DFT results

When Mg2ZrTaN4 [P2/m] is calculated with SevenNet-0 (machine-learned potential), the cell volume V is 89.02 Å³ and the number of formula units Z is 1.